Calculated properties

With PW91, we obtain for N5Sc3Y2 (No. 166) (uniaxial [0001] strain of -3%, laterally clamped) a calculated band gap E_g of 0.00 eV.